crystal & symmetry & theory & atomic volume [Å³ per atom] \\
\hline
V$_3$Au$_2$ & #139 & vdW-DF3-opt1 & 14.7 \\
HfNi2As2 & P-3m1 & PET-OMat-S (machine-learned potential) & 16.1 \\
Ta3Ni & Pm-3n & PET-OMat-S (machine-learned potential) & 16.4 \\
TiV$_3$Ga$_2$C$_2$ & #156 & DFT-r2SCAN & 12.2 \\